Calculated properties

r2SCAN+rVV10 gives AuPS$_2$ (space group Pm, monoclinic) (at a temperature of 600 K) an intragrain lattice thermal conductivity along a for a grain size of 100 nm of 3.6 W/m-K, a lattice thermal conductivity along the b axis within a single 100 nm grain of 7.1 W/m-K and an intragranular κ$_{lat}$ along the c axis (grain size 100 nm) of 0.94 W/m-K.
r2SCAN+U gives TaVO$_4$ (space group C2/m, monoclinic) (at a temperature of 300 K) an intragrain lattice thermal conductivity along a for a grain size of 100 nm of 6.1 W/m-K, a lattice thermal conductivity along the b axis within a single 100 nm grain of 13 W/m-K and an intragranular κ$_{lat}$ along the c axis (grain size 100 nm) of 5.8 W/m-K.
DFT-r2SCAN predicts that Zn$_2$AlO$_2$N (space group Cmc2$_1$, orthorhombic) (at a temperature of 300 K) has an intragrain lattice thermal conductivity along a for a grain size of 100 nm of 8.5 W/m-K, a lattice thermal conductivity along the b axis within a single 100 nm grain of 9.8 W/m-K and an intragranular κ$_{lat}$ along the c axis (grain size 100 nm) of 10 W/m-K.
DFT-r2SCAN predicts that lanthanum fluorosulfide (space group P4/nmm, tetragonal) (at a temperature of 600 K) has an intragrain lattice thermal conductivity along a for a grain size of 100 nm of 2.0 W/m-K, a lattice thermal conductivity along the b axis within a single 100 nm grain of 2.0 W/m-K and an intragranular κ$_{lat}$ along the c axis (grain size 100 nm) of 1.9 W/m-K.